DFT results

formula & symmetry & method & result \\
\hline
SrPa2S6 & P-31m & r2SCAN+rVV10 & mean Bader effective charge QB of Sr 1.61 e; mean Bader effective charge QB of Pa 2.37 e; mean Bader effective charge QB of S -1.06 e \\
Au3Mg4Sr2Zn & P-4m2, #115 & r2SCAN & mean Bader effective charge QB of Sr 1.40 e; mean Bader effective charge QB of Mg 1.43 e; mean Bader effective charge QB of Au -2.43 e; mean Bader effective charge QB of Zn -1.22 e \\
Cl2HgIK & P2_1/m, #11 & r2SCAN+rVV10 & mean Bader effective charge QB of K 0.86 e; mean Bader effective charge QB of Hg 0.70 e; mean Bader effective charge QB of I -0.34 e; mean Bader effective charge QB of Cl -0.61 e \\
BaFeRuO6 & P312 & r2SCAN+U & mean Bader effective charge QB of Ba 1.72 e; mean Bader effective charge QB of Fe 1.93 e; mean Bader effective charge QB of Ru 2.34 e; mean Bader effective charge QB of O -1.00 e \\
C32H30N2O8 & P1 & r2SCAN+rVV10 & mean Bader effective charge QB of C 0.21 e; mean Bader effective charge QB of H 0.08 e; mean Bader effective charge QB of O -1.02 e; mean Bader effective charge QB of N -0.49 e \\
As2BaCu6 & P4/mmm, #123 & r2SCAN & mean Bader effective charge QB of Ba 1.34 e; mean Bader effective charge QB of Cu 0.06 e; mean Bader effective charge QB of As -0.85 e \\
FrI4K3 & P2/c, #13 & r2SCAN+rVV10 & mean Bader effective charge QB of Fr 0.80 e; mean Bader effective charge QB of K 0.84 e; mean Bader effective charge QB of I -0.83 e \\
Mn5Rh6Ti & Cmmm, #65 & r2SCAN & mean Bader effective charge QB of Ti 1.54 e; mean Bader effective charge QB of Mn 0.79 e; mean Bader effective charge QB of Rh -0.92 e \\
Sc2NiIrIn4 & Amm2 & r2SCAN & mean Bader effective charge QB of Sc 1.56 e; mean Bader effective charge QB of Ni -0.99 e; mean Bader effective charge QB of Ir -1.80 e; mean Bader effective charge QB of In -0.08 e \\
LaScY4 & C2/m, #12 & r2SCAN & mean Bader effective charge QB of La -0.34 e; mean Bader effective charge QB of Y 0.22 e; mean Bader effective charge QB of Sc -0.37 e \\
K2O2PtRb & Pnnm, #58 & r2SCAN & mean Bader effective charge QB of Rb 0.81 e; mean Bader effective charge QB of K 0.80 e; mean Bader effective charge QB of Pt -0.04 e; mean Bader effective charge QB of O -1.18 e \\
Al2GaY2 & C2/m, #12 & r2SCAN & mean Bader effective charge QB of Y 1.47 e; mean Bader effective charge QB of Ga -1.90 e; mean Bader effective charge QB of Al -0.52 e \\
La2Ru3Ir & R-3m & r2SCAN & mean Bader effective charge QB of La 1.35 e; mean Bader effective charge QB of Ru -0.53 e; mean Bader effective charge QB of Ir -1.12 e \\
Ba2Ga3Pt4Sn & P-4m2, #115 & r2SCAN & mean Bader effective charge QB of Ba 1.31 e; mean Bader effective charge QB of Pt -1.15 e; mean Bader effective charge QB of Ga 0.48 e; mean Bader effective charge QB of Sn 0.53 e \\
CPY2 & P1, #1 & r2SCAN & mean Bader effective charge QB of Y 1.69 e; mean Bader effective charge QB of C -1.43 e; mean Bader effective charge QB of P -1.96 e \\
CuGa4IrY2 & Amm2, #38 & r2SCAN & mean Bader effective charge QB of Y 1.67 e; mean Bader effective charge QB of Ir -1.70 e; mean Bader effective charge QB of Cu -0.73 e; mean Bader effective charge QB of Ga -0.23 e \\
SbSn5Te4 & I4/m, #87 & r2SCAN+rVV10 & mean Bader effective charge QB of Sn 0.62 e; mean Bader effective charge QB of Sb -0.51 e; mean Bader effective charge QB of Te -0.65 e \\
AgCaSTe2Y & Cmcm, #63 & r2SCAN+rVV10 & mean Bader effective charge QB of Ag 0.08 e; mean Bader effective charge QB of Ca 1.52 e; mean Bader effective charge QB of Y 1.90 e; mean Bader effective charge QB of Te -1.12 e; mean Bader effective charge QB of S -1.25 e \\
C5Ca4Ni3 & C2/m, #12 & r2SCAN & mean Bader effective charge QB of Ca 1.44 e; mean Bader effective charge QB of Ni -0.21 e; mean Bader effective charge QB of C -1.02 e \\
Ca2MnSi2 & C2/m & r2SCAN & mean Bader effective charge QB of Ca 1.34 e; mean Bader effective charge QB of Mn 0.27 e; mean Bader effective charge QB of Si -1.48 e \\
skutterudite IrP3 & - & r2SCAN & mean Bader effective charge QB of Ir -0.08 e; mean Bader effective charge QB of P 0.03 e \\
BiCaF2Sr & I4mm, #107 & r2SCAN & mean Bader effective charge QB of Sr 1.55 e; mean Bader effective charge QB of Ca 1.57 e; mean Bader effective charge QB of Bi -1.38 e; mean Bader effective charge QB of F -0.87 e \\
GaPd4Sr2Zn3 & P-4m2, #115 & r2SCAN & mean Bader effective charge QB of Sr 1.41 e; mean Bader effective charge QB of Pd -0.86 e; mean Bader effective charge QB of Zn 0.13 e; mean Bader effective charge QB of Ga 0.21 e \\
Ba2O6SnTa & I4/m, #87 & r2SCAN & mean Bader effective charge QB of Ba 1.60 e; mean Bader effective charge QB of Sn 1.98 e; mean Bader effective charge QB of Ta 2.94 e; mean Bader effective charge QB of O -1.35 e \\
Fr2NiPo2 & Immm & r2SCAN+rVV10 & mean Bader effective charge QB of Fr 0.71 e; mean Bader effective charge QB of Ni -0.02 e; mean Bader effective charge QB of Po -0.70 e \\
AgF5Rh & C2/c, #15 & r2SCAN & mean Bader effective charge QB of Ag 1.04 e; mean Bader effective charge QB of Rh 1.92 e; mean Bader effective charge QB of F -0.59 e \\
ScAu4Zn6 & P-6m2 & r2SCAN & mean Bader effective charge QB of Sc 1.67 e; mean Bader effective charge QB of Au -1.06 e; mean Bader effective charge QB of Zn 0.43 e \\
Cr2CoPd9 & P4/mmm & r2SCAN & mean Bader effective charge QB of Cr 1.02 e; mean Bader effective charge QB of Co 0.58 e; mean Bader effective charge QB of Pd -0.29 e \\
Ce3NpRb3S8 & R-3m, #166 & r2SCAN+rVV10 & mean Bader effective charge QB of Rb 0.81 e; mean Bader effective charge QB of Ce 1.90 e; mean Bader effective charge QB of Np 2.04 e; mean Bader effective charge QB of S -1.27 e \\
BiCd2O6Tl & P2_1/c, #14 & r2SCAN & mean Bader effective charge QB of Tl 1.66 e; mean Bader effective charge QB of Bi 2.58 e; mean Bader effective charge QB of Cd 1.32 e; mean Bader effective charge QB of O -1.15 e \\
Zr3CNS & P-3m1 & r2SCAN & mean Bader effective charge QB of Zr 1.85 e; mean Bader effective charge QB of C -2.12 e; mean Bader effective charge QB of N -1.99 e; mean Bader effective charge QB of S -1.44 e \\
AuFrSe3U & Cmcm, #63 & r2SCAN+rVV10 & mean Bader effective charge QB of Fr 0.81 e; mean Bader effective charge QB of Au -0.17 e; mean Bader effective charge QB of U 1.95 e; mean Bader effective charge QB of Se -0.86 e \\